TM predicts that InBi [P-6m2] (remark: doubtful: it relaxed to a cell whose proportions differ from the given one's by over 8%) has an average DOS within approximately ±0.2 eV of the Fermi level of 0.534 states/eV per atom and an average Fermi velocity of 10.96 10⁵ m/s.

LDA gives CrMn2Pd [Fm-3m] (remark: doubtful) an average DOS within approximately ±0.2 eV of the Fermi level of 1.220 states/eV per atom, an average Fermi velocity of 2.205 10⁵ m/s, a spin polarization P close to the Fermi level of -40.28 % and a largest local magnetic moment (spin contribution) of 2.518 Bohr magnetons.

r2SCAN predicts that Co3Ga2Ge [#65] (+3.6% shear strain between [100] and [001]) has an average DOS within approximately ±0.2 eV of the Fermi level of 0.349 states/eV per atom, a spin polarization P close to the Fermi level of 24.60 %, a largest local magnetic moment (spin contribution) of 0.754 Bohr magnetons, an elastic strain energy of 4.560 meV/atom and a shearing stress (τ) of 3.425 GPa.

vdW-DF2 predicts that HfZrMoCo [#99] (on the lattice of HfZrMoRh) has an average DOS within approximately ±0.2 eV of the Fermi level of 0.926 states/eV per atom, an average Fermi velocity of 3.296 10⁵ m/s, a spin polarization P close to the Fermi level of -9.71 % and a largest local magnetic moment (spin contribution) of 0.712 Bohr magnetons.

WC gives Mg2ScPd3 [#123] an average DOS within approximately ±0.2 eV of the Fermi level of 0.462 states/eV per atom.

r2SCAN gives MnSn [P213] an average DOS within approximately ±0.2 eV of the Fermi level of 0.710 states/eV per atom, a spin polarization P close to the Fermi level of -42.87 % and a largest local magnetic moment (spin contribution) of 3.859 Bohr magnetons.

sX-LDA predicts that HfNi2Si2 [#139] (+1% uniaxial strain along [110]) has an average DOS within approximately ±0.2 eV of the Fermi level of 0.315 states/eV per atom.

r2SCAN+SOC gives HfNi5 [#65] (+3% biaxial strain in the (100) plane) (remark: doubtful: the average over energy may be far from the value at the Fermi level itself, and can even change the other way) an average DOS within approximately ±0.2 eV of the Fermi level of 1.010 states/eV per atom.